r2SCAN+rVV10 gives Ag₅PTe₂Se₄ (space group Amm2) a field gradient Vzz (P) of 0.67 ×10²¹ V/m², a field gradient's asymmetry (P) of 0.74, a field gradient Vzz (Te) of 47.3 ×10²¹ V/m² and a field gradient's asymmetry (Te) of 0.31.

r2SCAN meta-GGA predicts that Sr₂CaAu₄Sn₃ (space group P4̄m2) has a field gradient Vzz (Sr) of 1.81 ×10²¹ V/m², a field gradient's asymmetry (Sr) of 0.01, a quadrupole coupling size (Sr) of 13.4 MHz, a highest NQR line (Sr) of 2.23 MHz, a field gradient Vzz (Ca) of 3.04 ×10²¹ V/m² and a field gradient's asymmetry (Ca) of 0.00.

r2SCAN meta-GGA predicts that ScAu5 (space group Cmmm) has a field gradient Vzz (Sc) of -0.27 ×10²¹ V/m², a field gradient's asymmetry (Sc) of 0.56, a quadrupole coupling size (Sc) of 1.42 MHz and a highest NQR line (Sc) of 0.294 MHz.

r2SCAN meta-GGA gives RbPdIO₆ (space group P312) a field gradient Vzz (Rb) of -7.83 ×10²¹ V/m², a field gradient's asymmetry (Rb) of 0.00, a quadrupole coupling size (Rb) of 25.3 MHz, a highest NQR line (Rb) of 12.6 MHz, a field gradient Vzz (I) of 5.66 ×10²¹ V/m² and a field gradient's asymmetry (I) of 0.00.

r2SCAN+rVV10 predicts that Mg₂CdZn₂Te₅ (space group I4̄m2) has a field gradient Vzz (Mg) of -0.27 ×10²¹ V/m², a field gradient's asymmetry (Mg) of 0.60, a quadrupole coupling size (Mg) of 1.28 MHz, a highest NQR line (Mg) of 0.361 MHz, a field gradient Vzz (Cd) of -2.33 ×10²¹ V/m² and a field gradient's asymmetry (Cd) of 0.00.

r2SCAN meta-GGA predicts that Li2CeSnS4 (space group P2/m) has a field gradient Vzz (Sn) of 0.96 ×10²¹ V/m² and a field gradient's asymmetry (Sn) of 0.48.

r2SCAN+rVV10 gives La₅BiS₄ (space group C2/m) a field gradient Vzz (Bi) of -3.72 ×10²¹ V/m², a field gradient's asymmetry (Bi) of 0.98, a quadrupole coupling size (Bi) of 38.0 MHz and a highest NQR line (Bi) of 5.81 MHz.

r2SCAN meta-GGA predicts that X1-Gd₂SiO₅ has a field gradient Vzz (Si) of 2.51 ×10²¹ V/m² and a field gradient's asymmetry (Si) of 0.92.